First-principles data

orthorhombic Rb$_3$InAs$_2$ (space group Ibam, #72) by r²SCAN+rVV10 → net magnetic moment 0.00 μB/formula unit
tetragonal Ba$_{38}$O$_{39}$ (space group I4/m, #87) by DFT-r2SCAN (remark: the magnetic order is undecided) → net magnetic moment 1.00 μB/formula unit
monoclinic Bi$_8$SiF$_6$ (space group C2/c, #15) by DFT-r2SCAN → net magnetic moment 0.00 μB/formula unit
tetragonal Pt$_3$AuZn$_4$ (space group I4/mmm, #139) by DFT-r2SCAN → net magnetic moment 0.00 μB/formula unit
Be4SiO3N2 (space group I-4m2) by DFT-r2SCAN → net magnetic moment 0.00 μB/formula unit
Li4ScUO6 (space group C2) by r²SCAN+U → net magnetic moment 1.00 μB/formula unit
cubic TiCoSn (space group F$\bar{4}$3m, #216) by B3LYP → net magnetic moment 0.91 μB/formula unit
La3MnPbO8 (space group Cmcm) by PBE+U (remark: another spin order may be lower) → net magnetic moment 2.00 μB/formula unit
In2Se2S (space group R-3m) by r²SCAN+rVV10 → net magnetic moment 0.00 μB/formula unit
orthorhombic FeSeI (space group I2$_1$2$_1$2$_1$, #24) by DFT-r2SCAN → net magnetic moment 0.00 μB/formula unit
FeCo3Pd4Ni6 (space group Pm) by DFT-HSE06 (remark: doubtful: the cell isn't fully relaxed; another spin order may be lower) → net magnetic moment 16.40 μB/formula unit
trigonal HgAsO$_3$ (space group P$\bar{3}$1m, #162) by r²SCAN+rVV10 → net magnetic moment 0.00 μB/formula unit
tetragonal chromium(III) phosphide (space group I4/mmm, #139) by DFT-PBEsol → net magnetic moment 0.00 μB/formula unit
hexagonal WCo$_5$ (space group P$\bar{6}$2m, #189) by DFT-PBEsol → net magnetic moment 3.68 μB/formula unit
hexagonal ZrRe$_3$N$_6$ (space group P6$_3$/mcm, #193) by DFT-r2SCAN → net magnetic moment 0.00 μB/formula unit
hexagonal SrHg$_2$ (space group P6/mmm, #191) by r²SCAN+rVV10 → net magnetic moment 0.00 μB/formula unit
tetragonal GdIrSi$_3$ (space group I4mm, #107) by DFT (LDA) (remark: other calculations of this phase find no net moment) → net magnetic moment 6.85 μB/formula unit
orthorhombic zirconium tritelluride (space group Pmmn, #59) by r²SCAN+D4 → net magnetic moment 0.00 μB/formula unit
BiMgNi2O6 (space group R3) by r²SCAN+U → net magnetic moment 3.0 μB/formula unit
monoclinic CuBe$_2$GaTe$_4$ (space group Pc, #7) by HSE06+D3 → net magnetic moment 0.00 μB/formula unit
trigonal YbCd$_2$P$_2$ (space group P$\bar{3}$m1, #164) by DFT-r2SCAN → net magnetic moment 0.00 μB/formula unit
tetragonal Rh$_5$In$_7$ (space group I4mm, #107) by DFT-r2SCAN → net magnetic moment 0.00 μB/formula unit
CaIr2P2 (space group I4/mmm) by DFT-r2SCAN → net magnetic moment 0.00 μB/formula unit
tetragonal Li$_2$SrGe$_2$ (space group I4/mmm, #139) by DFT-PBEsol → net magnetic moment 0.00 μB/formula unit
tetragonal MoMnNi$_2$ (space group I4/mmm, #139) by AM05 (remark: other calculations of this phase find no net moment) → net magnetic moment 1.93 μB/formula unit
tetragonal Fe$_2$CoB$_2$ (space group P4/mbm, #127) by DFT-r2SCAN → net magnetic moment 6.21 μB/formula unit
WVS3Se (space group P3m1) by HISS (remark: another spin order may be lower) → net magnetic moment 1.03 μB/formula unit
trigonal Sc$_2$GaB$_2$ (space group P$\bar{3}$m1, #164) by DFT-r2SCAN (remark: the magnetic order is undecided) → net magnetic moment 0.00 μB/formula unit
monoclinic K$_3$GdF$_6$ (space group P2$_1$/c, #14) by PBE+D3 → net magnetic moment 7.0 μB/formula unit
orthorhombic YMnAl (space group Amm2, #38) by DFT-r2SCAN → net magnetic moment 0.1 μB/formula unit
tetragonal CeAlSi (space group I4$_1$md, #109) by DFT-r2SCAN → net magnetic moment 0.00 μB/formula unit
Ce2UO6 (space group P-3m1) by r²SCAN+U → net magnetic moment 2.00 μB/formula unit